{"compound": "Sn2Si", "space_group": "C2/m", "method": "DFT (r2SCAN)", "cell volume [Å³]": 353.7, "number of atoms in the cell": 12}
{"compound": "m-Li₂ZrO₃", "method": "rigid-ion Morse (force field)", "cell volume [Å³]": 242.3, "number of atoms in the cell": 24}
{"compound": "monoclinic MoP₄", "space_group": "C2/c", "method": "DFT (r2SCAN)", "cell volume [Å³]": 325.6, "number of formula units Z": 4, "volume per atom [Å³]": 16.28}
{"compound": "rhombohedral TlPrS₂", "space_group": "R-3m", "method": "MACE-MPA-0 (machine-learned potential)", "cell volume (hexagonal axes) [Å³]": 349.0, "number of formula units Z": 3, "volume per atom [Å³]": 29.08}
{"compound": "MgPd2Sb", "space_group": "Fm-3m", "method": "DFT (r2SCAN)", "cell volume (Z = 4) [Å³]": 273.4}
{"compound": "monoclinic PbCd₃Se₂S₂", "space_group": "C2", "method": "MS1", "cell volume [Å³]": 473.2, "number of atoms in the cell": 16}
{"compound": "trigonal CdZnSe₂", "space_group": "P3m1", "method": "Stillinger-Weber (force field)", "cell volume (12 atoms) [Å³]": 300.9}
{"compound": "tetragonal La₂AsF₂Cl", "space_group": "P4mm", "method": "DFT-PBE", "cell volume (Z = 1) [Å³]": 124.3}